CsCl-type AuY by PBEsol -> volume of the unit cell (Z = 1) 44.63 Å³, volume per atom 22.32 Å³
LiKAl2S4 [I-4] by vdW-DF-cx -> volume of the unit cell 355.4 Å³, number of atoms in the cell 16
AlIn₄P₅ [No. 44] by PBEsol -> volume of the unit cell 492.8 Å³, number of formula units Z 2, volume per atom 24.64 Å³
antimony telluride iodide [No. 12] by rev-vdW-DF2 -> volume of the unit cell (12 atoms) 425.6 Å³
W3ReO12 [P4/mmm] by LAK -> volume of the unit cell 221.5 Å³, number of atoms in the cell 16, volume per atom 13.85 Å³
CdHgS₂ [No. 8] by r²SCAN+rVV10 -> volume of the unit cell 404.9 Å³, number of formula units Z 4
OsCa₂H₆ [No. 225] by r2SCAN -> volume of the unit cell (Z = 4) 375.1 Å³, volume per atom 10.42 Å³
Ta4Nb [R-3m] by r²SCAN+rVV10 -> volume of the unit cell (hexagonal axes) 268.2 Å³, number of formula units Z 3, volume per atom 17.88 Å³
Cd₅S₃Te₂ [No. 44] by HSE06 -> volume of the unit cell 581.2 Å³, number of formula units Z 2, volume per atom 29.06 Å³
Ga₄AlZn₃ [No. 166] by HSE06 -> volume of the unit cell (hexagonal axes) 412.8 Å³, number of formula units Z 3
RhV₃Hf₂ [No. 166] by PBEsol -> volume of the unit cell (hexagonal axes) 283.4 Å³, number of atoms in the cell 18, volume per atom 15.74 Å³
scandium sesquisulfide [No. 12] by PET-OMAD-S (machine-learned potential) -> volume of the unit cell (20 atoms) 408.8 Å³
Sc4BiSe3 [P2/c] by SevenNet-0 (machine-learned potential) -> volume of the unit cell 359.5 Å³, number of formula units Z 2
SnTi₂N [No. 160] by r2SCAN -> volume of the unit cell (hexagonal axes, 12 atoms) 171.3 Å³
Cd₅Se₂Te₃ [No. 8] by Stillinger-Weber (force field) -> volume of the unit cell (20 atoms) 626.9 Å³
Bi₂AgAu₃ [No. 139] by r²SCAN+SOC -> volume of the unit cell 287.7 Å³, number of formula units Z 2